Calculated properties

With r2SCAN, we obtain for Rh3BiTe [Pmc21] an energy above hull of 97 meV/atom, a cohesive energy of 4.33 eV/atom, a states at Fermi level of 0.62 per eV per atom, an unenhanced Sommerfeld coefficient of 7.30 mJ/(mol K²), a density of 10.64 g/cm³ and a formation energy with spin-orbit coupling of -0.112 eV/atom. Calculations on Hf2TaSi2 [P4/mbm] with r2SCAN yield an energy above hull of 0.0 meV/atom, a cohesive energy of 6.84 eV/atom, a states at Fermi level of 0.31 per eV per atom, an unenhanced Sommerfeld coefficient of 3.70 mJ/(mol K²), a density of 11.54 g/cm³ and a formation energy with spin-orbit coupling of -0.845 eV/atom. With r²SCAN+rVV10, we obtain for NiZrSnSe$_{3}$ [No. 63] an energy above hull of 89 meV/atom, a cohesive energy of 4.64 eV/atom, a states at Fermi level of 0.11 per eV per atom, an unenhanced Sommerfeld coefficient of 1.56 mJ/(mol K²), a density of 6.35 g/cm³ and a formation energy with spin-orbit coupling of -0.890 eV/atom. With r²SCAN+U, we obtain for Sr$_{4}$LaMn$_{5}$O$_{15}$ [No. 2] an energy above hull of 15 meV/atom, a states at Fermi level of 0.10 per eV per atom, an unenhanced Sommerfeld coefficient of 6.0 mJ/(mol K²) and a density of 5.95 g/cm³. Calculations on U$_{2}$ReSi$_{3}$ [No. 194] with r2SCAN yield an energy above hull of 33 meV/atom, a cohesive energy of 5.83 eV/atom, a states at Fermi level of 1.05 per eV per atom, an unenhanced Sommerfeld coefficient of 14.88 mJ/(mol K²), a density of 12.35 g/cm³ and a formation energy with spin-orbit coupling of -0.432 eV/atom. With r2SCAN, we obtain for Sc$_{6}$CrSb$_{2}$ [No. 189] an energy above hull of 7 meV/atom, a cohesive energy of 4.23 eV/atom, a states at Fermi level of 0.28 per eV per atom, an unenhanced Sommerfeld coefficient of 5.94 mJ/(mol K²), a density of 4.54 g/cm³ and a formation energy with spin-orbit coupling of -0.591 eV/atom. With r2SCAN, we obtain for CaNiGe$_{2}$ [No. 63] an energy above hull of 0.0 meV/atom, a cohesive energy of 4.19 eV/atom, a states at Fermi level of 0.42 per eV per atom, an unenhanced Sommerfeld coefficient of 3.96 mJ/(mol K²) and a density of 5.56 g/cm³. With r2SCAN, we obtain for Ag$_{3}$Hf$_{3}$S$_{8}$ [No. 166] an energy above hull of 33 meV/atom, a cohesive energy of 4.84 eV/atom, a states at Fermi level of 0.39 per eV per atom, an unenhanced Sommerfeld coefficient of 12.7 mJ/(mol K²), a density of 6.01 g/cm³ and a formation energy with spin-orbit coupling of -1.167 eV/atom.